First-principles data

r²SCAN+U+rVV10 predicts that V$_2$MoSe$_4$S$_2$ (space group P3m1, no. 156) (remark: has imaginary modes; without LO-TO splitting) has a top optical phonon of 454 cm⁻¹.

DFT (PBEsol) predicts that Pd5Pb (space group R32) (remark: without LO-TO splitting) has a top optical phonon of 197 cm⁻¹.